Simulation summary

Q: What does r2SCAN+rVV10 give for Cs4NiP2S8 (P-1)?
A: The Vzz at the Ni nucleus is -17.9 ×10²¹ V/m², the quadrupole asymmetry parameter for nickel is 0.03, the abs(CQ) for Ni is 70.1 MHz, the highest ν_NQR(Ni) is 35.0 MHz, the Vzz at the P nucleus is 2.23 ×10²¹ V/m² and the quadrupole asymmetry parameter for phosphorus is 0.98.

Q: What does r2SCAN+SOC give for Ir2RhCo4Ni (No. 123)?
A: The N(E) within ~0.2 eV of EF is 0.985 states/eV per atom, the largest on-site spin moment is 2.015 μB and the maximum absolute site-resolved orbital moment m_orb is 0.112 μB.

Q: What does rVV10 give for a 2D slab of GaBNP (No. 12) (1 layer)?
A: The calculated smallest direct gap is 2.208 eV.

Task: estimate the r2SCAN result for YIr4Si2 (P42/mnm).
Answer: Vzz at the Y nucleus 5.75 ×10²¹ V/m², quadrupole asymmetry parameter for yttrium 0.87, Vzz at the Si nucleus 2.28 ×10²¹ V/m² and quadrupole asymmetry parameter for silicon 0.51

Q: What does r2SCAN give for the (010) face of SrRuO3 (No. 20) (a half-occupied layer of Sr2O2 termination above 2 O)?
A: The Δz of surface Sr (positive away from the slab center) is -0.35 Å and the Δz of surface O (positive away from the slab center) is -0.23 Å.

Task: estimate the HSE06+D3 result for Ho2GeCl2 (No. 164).
Answer: HSE06 lattice thermal conductivity in the a direction at 300 K from the phonon BTE 7.94 W/(m·K), BTE-calculated LTC along the b axis at 300 K using HSE06 7.94 W/(m·K), lattice thermal conductivity along the c axis at 300 K (BTE, HSE06) 1.16 W/(m·K), four-phonon scattering fraction for heat-carrying phonons at 300 K (BTE, HSE06) 6.2 %, largest eigenvalue of the κl tensor at 300 K (HSE06 + BTE) 7.94 W/(m·K) and phonon mean free path at which the normalized cumulative κL reaches 0.5 (BTE with HSE06, T = 300 K) 30.0 nm

Task: estimate the r2SCAN+U+rVV10 result for CaAgMoCl6 (No. 163).
Answer: energy above hull (E_hull) 19 meV atom⁻¹ and ρ 3.43 g cm⁻³

Task: estimate the r2SCAN result for LiSiBO4 (No. 7).
Answer: maximum longitudinal piezoelectric stress coefficient 0.58 C m⁻², largest d33 over all crystal orientations 3.1 pC/N, maximum longitudinal piezoelectric voltage coefficient 57.1 mV m/N, maximum shear piezoelectric coefficient 4.8 pC/N, piezoelectric d coefficient for hydrostatic loading 0.9 pC/N and largest squared coupling factor of the longitudinal thickness mode 2.9 %